[r²SCAN] HfTi2PdNi3P4 in Pm, at 8 GPa: V/N = 14 Å3/atom